DFT results

[PBE+D3(BJ)] WSSe in R3m: cell volume V (hexagonal axes, Z = 3) = 166.2 Å³
[r2SCAN meta-GGA] Sr6GaN5 in P63/mcm: unit-cell volume = 500.6 Å³, number of atoms in the cell = 24